When Sr2NdTaO6 (strontium neodymium tantalum oxide) [P2_1/c] is calculated with r²SCAN with HSE06 band edges, the p-type limit of EF − EV is 1.71 eV and the depth of the n-type pinning level below EC is 0.90 eV.